DFT results

orthorhombic Mn2FePb3 (Cmmm) by DFT (PBEsol) (remark: doubtful) -> E_MCA (positive: easy axis, negative: easy plane) 0.678 meV per atom, uniaxial magnetocrystalline anisotropy constant Ku (positive for easy axis) 5.654 MJ/m³
orthorhombic CoCu3 (Cmmm) by DFT (PBEsol) (remark: doubtful) -> E_MCA (positive: easy axis, negative: easy plane) 0.062 meV per atom, uniaxial magnetocrystalline anisotropy constant Ku (positive for easy axis) 0.895 MJ/m³